Calculations on the samarium iridium boride SmIr₄B₄ (P4₂/n) with r2SCAN meta-GGA yield a cell volume (Z = 2) of 231.1 Å³.

Calculations on the gold aluminum silicide Au₂Al₃Si (Pn-3m) with r2SCAN meta-GGA yield a cell volume of 213.1 Å³, a number of formula units Z of 2 and a volume per atom of 17.76 Å³.

Calculations on Ti6O7N3 (Cm) with r2SCAN meta-GGA yield a cell volume (Z = 2) of 362.6 Å³ and a volume per atom of 11.33 Å³.

With HSE06 hybrid DFT, we obtain for intermetallic CaMgAl₄ (F-43m) a cell volume (Z = 4) of 483.4 Å³.

With r2SCAN meta-GGA, we obtain for the lanthanum rhodium germanide La₂Rh₂Ge₃ (Cmcm) a cell volume of 575.4 Å³ and a number of atoms in the cell of 28.

Calculations on Cu3Au-type MnPt₃ with DFT (PBE) yield a cell volume (Z = 1) of 60.57 Å³.

With r2SCAN meta-GGA, we obtain for SrNiIn3 (Fmm2) a cell volume (Z = 4) of 487.7 Å³.

Calculations on Nb₂WO₆(SeO₃)₂ (C2) with HSE06+D3 yield a cell volume (Z = 2) of 476.7 Å³ and a volume per atom of 14.02 Å³.